Within PBE, Pb2SSe in R-3m, no. 166 is found to have a unit cell volume (hexagonal axes, 12 atoms) of 342.0 Å³.